Ag12 Al5 Ba2 [#166] / r²SCAN / formation enthalpy: -0.16 eV/atom
Ga1 Mn2 V1 [#225], double counting: fixed, kelvin: 600 / PBEsol+DMFT at 600 K with a fixed double counting / spectral weight on magnetic ions normalised to the total at the poorer edge of the DMFT energy gap, assigned 0 if there is no gap or a broad band sets it: 0.00 %
As1 Mg4 P2 Rb1 [#123] / HSE / unit cell dimension a: 4.392 Å / c lattice constant: 10.45 Å / density: 2.632 g/cm³ / mean nearest-neighbor separation: 2.724 Å
Cu6 Ga1 O8 [#71] / r2SCAN+U+rVV10 / formation enthalpy: -0.90 eV/atom
Fr4ZnAs2 [R-3m] / HSE / theoretical smallest direct band-gap energy Eg,dir: 1.24 eV / theoretical SOC-corrected band gap: 0.87 eV / theoretical spin-orbit-corrected direct band-gap energy: 1.12 eV
Heusler HfPd2Sn [Fm-3m], -0.8% biaxial strain in the (001) plane / HSE / wavenumber of the lowest-lying optical phonon at the Brillouin zone centre (negative if imaginary): 93.44 cm⁻¹
Mo1 O6 Sc1 Zr1 [#102] / r2SCAN+U / Sc 3d electron count per atom (filled states): 1.1 / occupied Sc 3d band center relative to the valence band maximum: -3.74 eV / Zr 4d electron count per atom (filled states): 1.7 / occupied Zr 4d band center relative to the valence band maximum: -4.19 eV / Mo 4d electron count per atom (filled states): 3.4 / occupied Mo 4d band center relative to the valence band maximum: -4.40 eV
beta-WP2 / r²SCAN / unscreened plasma energy of the conduction electrons: 2.37 eV / unscreened plasma energy (minimum over polarisation directions): 2.01 eV / interband threshold energy Eib: 0.60 eV / opaque-surface solar absorptance α_sol: 54 % / luminous transmittance T_lum for a 10 nm thin film: 22 % / width of the photon-energy range with hyperbolic dispersion: 0.04 eV
Cl1 Se1 Zr1 [#59] / r2SCAN+rVV10 / real part of the dielectric function at 633 nm: 3.8 / imaginary permittivity ε″ at 633 nm: 0.71
Ca1 Cu1 Mg1 [#14], Li at the Mg position (LiMg), substituted fraction x = 1/8 / r2SCAN+SOC / mean density of states in a window of roughly ±0.4 eV centred on EF: 0.524 states/eV per atom
Bi2 O6 Sr1 [#162] / LAK / formation enthalpy: -1.44 eV/atom
Sc2 Te3 [#70], interstitial Sc (Sc_i), in the growth limit that most favours this defect / r2SCAN+rVV10 with HSE06 band edges (remark: further charges may be stable) / ΔEf(q = +3) with the Fermi energy at the VBM: -0.89 eV / ΔEf(q = +2) with the Fermi energy at the VBM: -0.38 eV / ΔEf(q = +1) with the Fermi energy at the VBM: 0.18 eV / ΔEf(q = 0) with the Fermi energy at the VBM: 0.77 eV
Co1 Ge1 Ta1 [#129], ε = +1.5% along [001], all other strain components zero / r2SCAN+SOC / theoretical band gap: 0.00 eV
MnCr3O8 [Cmc21] / r2SCAN+U / Mn 3d electron count per atom (filled states): 4.8 / occupied Mn 3d band center relative to the valence band maximum: -4.59 eV / Cr 3d electron count per atom (filled states): 3.9 / occupied Cr 3d band center relative to the valence band maximum: -3.25 eV / O 2p electron count per atom (filled states): 4.8 / occupied O 2p band center relative to the valence band maximum: -3.59 eV
wurtzite MgTe, Sc at the Mg position (ScMg) / r2SCAN+rVV10 with HSE06 band edges / emission bandwidth at room temperature for hole capture by a center of charge 0: 0.30 eV
TaAu [P4/mmm] / r²SCAN / theoretical band gap: 0.00 eV
Ba1 Mn2 P2 [#139], (101) facet, P termination above Mn, from the bulk band edges / r²SCAN / surface ionization energy: 4.43 eV
La2 Pt1 Si1 [#38] / r²SCAN / orbital-resolved DOS at EF for La 5d (eV⁻¹ per La atom): 0.45 / orbital-resolved DOS at EF for La 4f (eV⁻¹ per La atom): 0.062 / orbital-resolved DOS at EF for Pt 5d (eV⁻¹ per Pt atom): 0.13 / orbital-resolved DOS at EF for Si 3p (eV⁻¹ per Si atom): 0.33
Hf3 Ir2 Y1 [#26] / r²SCAN / ρ × λ (worst axis): 29.5 ×10⁻¹⁶ Ω m²
Cu1 F2 N2 [#12] / r2SCAN+rVV10 / mean atomic volume: 13.7 A^3/atom
Pb2NiNpO8 [Cmmm] / r2SCAN+U shifted to the HSE06 gap / theoretical blueshift of the absorption onset from the bandgap: 0.59 eV / direct optical absorption onset E_onset at 10 μm⁻¹: 3.52 eV / absorption coefficient at 589 nm from direct transitions: 0.00 per μm / ideal solar conversion efficiency of a 0.5 micron thick PV cell without phonon-assisted absorption: 4.0 %
Ga2 Pr1 Zn2 [#139] / r²SCAN / bulk modulus K: 83 GPa
ordered LaNi2Sb1.5As0.5 [#115] / r²SCAN / ⟨ε2^inter⟩ (800–2500 nm): 31
Br5 Cl1 In1 Li2 Rb1 [#1], at a pressure of 4 GPa / r²SCAN (remark: without LO-TO splitting) / highest-frequency Γ mode without LO–TO splitting: 338 cm⁻¹